Simulation summary

With r²SCAN+rVV10, we obtain for CsAcMgS3 (#11) an occupied S 3p band centre relative to the VBM of -1.13 eV.

With r²SCAN+rVV10, we obtain for PrAsTe (#62) an occupied Te 5s band centre relative to the VBM of -10.96 eV, a number of electrons in occupied 5p states per Te atom of 4.4 and an occupied Te 5p band centre relative to the VBM of -2.51 eV.

With r²SCAN+rVV10, we obtain for Rb2BeGeBr6 (R3) an occupied Br 4p band centre relative to the VBM of -2.27 eV.

With r²SCAN+rVV10, we obtain for Rb2Ag2PuSe4 (#12) an occupied Pu 5f band centre relative to the VBM of -1.42 eV, a number of electrons in occupied 4p states per Se atom of 4.7 and an occupied Se 4p band centre relative to the VBM of -2.20 eV.

With DFT-r2SCAN, we obtain for K2LiNpS4 (#10) an occupied S 3p band centre relative to the VBM of -1.85 eV.

With r²SCAN+rVV10, we obtain for K2NaGaSb2 (#72) an occupied Sb 5s band centre relative to the VBM of -8.36 eV, a number of electrons in occupied 5p states per Sb atom of 4.2 and an occupied Sb 5p band centre relative to the VBM of -1.40 eV.

Calculations on Rb2SrUS4 (P2/m) with r²SCAN+rVV10 yield an occupied S 3p band centre relative to the VBM of -2.64 eV.

With r²SCAN+rVV10, we obtain for Sb2Te3 (P-3m1) an occupied Te 5p band centre relative to the VBM of -2.85 eV.

Calculations on K4Pu2Br9 (#165) with r²SCAN+U yield an occupied Br 4p band centre relative to the VBM of -4.07 eV.

With r²SCAN+rVV10, we obtain for Lu2CBr2 (R-3m) an occupied Br 4p band centre relative to the VBM of -3.39 eV.

Calculations on Ra3MnPaS6 (#167) with r²SCAN+rVV10 yield an occupied S 3p band centre relative to the VBM of -3.39 eV.

Calculations on CsNaGa2I8 (#148) with r²SCAN+rVV10 yield an occupied I 5p band centre relative to the VBM of -1.26 eV.

Calculations on CeBr2Cl2 (P2/c) with r²SCAN+rVV10 yield an occupied Cl 3p band centre relative to the VBM of -2.26 eV.

With r²SCAN+rVV10, we obtain for Cs2TlAsBr6 (Fm-3m) an occupied As 4s band centre relative to the VBM of -10.82 eV, a number of electrons in occupied 4p states per As atom of 2.4, a number of electrons in occupied 4p states per Br atom of 5.4 and an occupied Br 4p band centre relative to the VBM of -3.08 eV.

With r²SCAN+rVV10, we obtain for LaAuTeS (#57) an occupied Te 5s band centre relative to the VBM of -11.38 eV, a number of electrons in occupied 5p states per Te atom of 4.4, an occupied Te 5p band centre relative to the VBM of -2.88 eV, a number of electrons in occupied 3p states per S atom of 4.7 and an occupied S 3p band centre relative to the VBM of -3.11 eV.

Calculations on KCeAuS3 (#63) with r²SCAN+rVV10 yield an occupied Au 5d band centre relative to the VBM of -3.53 eV, a number of electrons in occupied 3p states per S atom of 4.6 and an occupied S 3p band centre relative to the VBM of -2.20 eV.

With DFT-r2SCAN, we obtain for LaSiAs3 (#33) an occupied As 4s band centre relative to the VBM of -10.62 eV, a number of electrons in occupied 4p states per As atom of 3.6 and an occupied As 4p band centre relative to the VBM of -2.69 eV.

Calculations on Cs2AuNbS4 (#70) with r²SCAN+rVV10 yield an occupied S 3p band centre relative to the VBM of -2.53 eV.

With r²SCAN+rVV10, we obtain for WSe6AtCl6 (#2) an occupied Cl 3p band centre relative to the VBM of -3.53 eV.

Calculations on KCmGeS4 (#4) with r²SCAN+rVV10 yield an occupied Ge 4s band centre relative to the VBM of -9.80 eV, a number of electrons in occupied 4p states per Ge atom of 2.2, a number of electrons in occupied 3p states per S atom of 4.7 and an occupied S 3p band centre relative to the VBM of -1.83 eV.

With r²SCAN+rVV10, we obtain for Cs2SnSe3 (#12) an occupied Se 4p band centre relative to the VBM of -1.13 eV.

Calculations on KMgSbTe3 (#11) with r²SCAN+rVV10 yield an occupied Te 5s band centre relative to the VBM of -10.48 eV, a number of electrons in occupied 5p states per Te atom of 4.8 and an occupied Te 5p band centre relative to the VBM of -1.89 eV.

Calculations on KTl2InCl6 (#148) with r²SCAN+rVV10 yield an occupied In 5s band centre relative to the VBM of -6.29 eV, a number of electrons in occupied 5p states per In atom of 1.4, a number of electrons in occupied 3p states per Cl atom of 5.5 and an occupied Cl 3p band centre relative to the VBM of -1.51 eV.

Calculations on TlAgSbBr5 (#15) with r²SCAN+rVV10 yield an occupied Sb 5s band centre relative to the VBM of -7.76 eV, a number of electrons in occupied 5p states per Sb atom of 2.1, a number of electrons in occupied 4p states per Br atom of 5.4 and an occupied Br 4p band centre relative to the VBM of -2.15 eV.

With r²SCAN+rVV10, we obtain for Cs2U2SnTe6 (#12) an occupied Sn 5s band centre relative to the VBM of -5.59 eV, a number of electrons in occupied 5p states per Sn atom of 1.8, a number of electrons in occupied 5s states per Te atom of 1.7, an occupied Te 5s band centre relative to the VBM of -10.66 eV, a number of electrons in occupied 5p states per Te atom of 4.5 and an occupied Te 5p band centre relative to the VBM of -2.11 eV.

Calculations on Na3Tb2ScTe6 (#12) with r²SCAN+rVV10 yield an occupied Te 5p band centre relative to the VBM of -1.98 eV.

Calculations on KAgPaTe3 (Cmcm) with r²SCAN+rVV10 yield an occupied Pa 5f band centre relative to the VBM of -0.68 eV, a number of electrons in occupied 5s states per Te atom of 1.7, an occupied Te 5s band centre relative to the VBM of -11.06 eV, a number of electrons in occupied 5p states per Te atom of 4.5 and an occupied Te 5p band centre relative to the VBM of -2.52 eV.

With r²SCAN+rVV10, we obtain for CsSn2Br5 (#140) an occupied Br 4p band centre relative to the VBM of -1.78 eV.

Calculations on Sb3SCl7 (#8) with r²SCAN+rVV10 yield an occupied Cl 3p band centre relative to the VBM of -2.32 eV.

With r²SCAN+rVV10, we obtain for AgGaSe2 (P-4m2) an occupied Se 4p band centre relative to the VBM of -3.22 eV.

Calculations on KNa2GdBr6 (#146) with r²SCAN+rVV10 yield an occupied Br 4p band centre relative to the VBM of -0.96 eV.

With r²SCAN+rVV10, we obtain for BaLuAgSe2S (#63) an occupied Lu 4f band centre relative to the VBM of -4.73 eV, a number of electrons in occupied 4p states per Se atom of 5.0, an occupied Se 4p band centre relative to the VBM of -2.20 eV, a number of electrons in occupied 3p states per S atom of 5.0 and an occupied S 3p band centre relative to the VBM of -2.96 eV.